DFT results

1. KNaCa3Sn2 intermetallic (R3m): r²SCAN cell volume (hexagonal axes, Z = 3) 694.3 Å³
2. Sn3Ge2Si (Imm2): PET-OMat-S (machine-learned potential) volume of the unit cell (Z = 2) 348.9 Å³, volume per atom 29.07 Å³
3. thallium lead chloride (Tl2PbCl6) (P21/c): r²SCAN+rVV10 cell volume V (Z = 2) 499.7 Å³
4. lithium nickel arsenide (Li2Ni3As) (R-3m): PBEsol unit cell volume (hexagonal axes) 224.6 Å³, number of formula units Z 3
5. Mg2LiNi3In2 intermetallic (P-4m2): PBE cell volume 122.6 Å³, number of formula units Z 1
6. Ag3Ni3Sn2 intermetallic (P-4m2): LDA cell volume 118.3 Å³, number of atoms in the cell 8
7. HgPSeS2 (C2/m): rVV10 unit cell volume (20 atoms) 493.0 Å³, volume per atom 24.65 Å³
8. Hg2SSe (Cm): PET-OMAD-S (machine-learned potential) volume of the conventional unit cell 648.4 Å³, number of formula units Z 6, volume per atom 27.02 Å³
9. cadmium mercury zinc telluride (CdHg2ZnTe4) (I-4): CAM-B3LYP unit cell volume 540.0 Å³, number of formula units Z 2
10. PdNiSi (P4/nmm): HSE06 volume of the conventional unit cell (Z = 2) 74.74 Å³
11. francium cadmium telluride (Fr2CdTe2) (Ibam): r²SCAN+rVV10 unit cell volume (20 atoms) 931.2 Å³
12. Sr2P7Br (P213): r²SCAN volume of the unit cell 968.0 Å³, number of formula units Z 4